Cu<sub>3</sub>Rh<sub>2</sub>IrMg<sub>6</sub> [C2/m, monoclinic], at 12 GPa | r²SCAN+SOC | DOS near E<sub>F</sub> (about ±0.4 eV) 0.298 states/eV per atom